Computed values

Q: What does r²SCAN give for Sc₆SiP₂Te₃ [C2/m]?
A: The ρλ along the worst axis is 50.6 ×10⁻¹⁶ Ω m².

Task: estimate the r²SCAN result for intermetallic PtAu₅Zn₆ [Immm].
Answer: ρλ along the worst axis 10.4 ×10⁻¹⁶ Ω m²